Simulation summary

Formula; Space group; Functional; First-shell Ti bond distance (max.) [angstrom]
F6In2Ti; C2/m, no. 12; PBEsol; 1.905